Computed values

## tetragonal dimanganese antimonide
DFT-r2SCAN results
cell volume (Z = 2): 113.0 Å³
volume per atom: 18.84 Å³

## Al₄AuCu [I422]
DFT-HSE06 results
unit cell volume: 193.4 Å³
number of atoms in the cell: 12

## Cs₂PdS₂ [Immm]
mBEEF results
conventional cell volume: 304.3 Å³
number of formula units Z: 2

## Ti₃PdSb₇ [Pnma]
DFT-r2SCAN results
volume of the unit cell: 953.9 Å³
number of atoms in the cell: 44

## Li₂Hg₂O₂BrCl [Pmma]
DFT-PBE results
unit cell volume: 314.1 Å³
number of atoms in the cell: 16

## YSbS [I4/mmm]
DFT-r2SCAN results
cell volume (Z = 4): 287.6 Å³
volume per atom: 23.97 Å³

## RbLiIrCl₆ [P-31c]
DFT-r2SCAN results
unit cell volume (Z = 2): 509.7 Å³

## RhCu₇ [P4/mmm]
GFN1-xTB (tight binding) results
volume of the conventional unit cell (Z = 1): 110.5 Å³

## NaCuInGaO4 [P3m1]
SevenNet-0 (machine-learned potential) results
conventional cell volume (8 atoms): 108.3 Å³

## calcium diantimonide [Cmcm]
DFT (LDA) results
unit cell volume (12 atoms): 314.1 Å³

## rock salt yttrium antimonide [Fm-3m]
PET-OMAD-S (machine-learned potential) results
unit cell volume (8 atoms): 228.6 Å³

## LaCoTe [F-43m]
DFT-PBE results
cell volume: 280.8 Å³
number of formula units Z: 4

## RbCuHfN₂ [P-4m2]
PET-OMAD-S (machine-learned potential) results
unit-cell volume (5 atoms): 89.83 Å³

## In2Ga2PAs3 [Pmm2]
DFT-PBEsol results
volume of the conventional unit cell: 197.1 Å³
number of atoms in the cell: 8

## La9Al3O2 [P-3m1]
DFT-r2SCAN results
cell volume: 386.8 Å³
number of atoms in the cell: 14
volume per atom: 27.63 Å³

## hafnium silicate [Cmmm]
DFT-PBE results
unit-cell volume (12 atoms): 125.0 Å³

## TeSeO₄ [P2₁]
r2SCAN+rVV10 results
unit cell volume (12 atoms): 168.8 Å³

## C₈H₂₄Cl₂N₂O [C2/c]
r2SCAN+rVV10 results
cell volume: 1236 Å³
number of atoms in the cell: 148

## LiAgRuH₆ [P-6m2]
DFT-PBEsol results
cell volume V: 90.04 Å³
number of formula units Z: 1

## potassium tetrafluorozincate [I4/mmm]
DFT (LDA) results
volume of the unit cell (Z = 2): 200.8 Å³
volume per atom: 14.34 Å³

## S₂O₇I₃Cl₃ [P1]
r2SCAN+D4 results
cell volume V: 342.4 Å³
number of atoms in the cell: 15

## Mn₂Pd [Cmcm]
DFT-r2SCAN results
volume of the conventional unit cell (12 atoms): 178.9 Å³

## cesium orthovanadate [Imm2]
r2SCAN+rVV10 results
cell volume (Z = 2): 369.0 Å³
volume per atom: 23.06 Å³

## MgCoAs [Pnma]
MACE-MPA-0 (machine-learned potential) results
cell volume: 178.6 Å³
number of formula units Z: 4
volume per atom: 14.88 Å³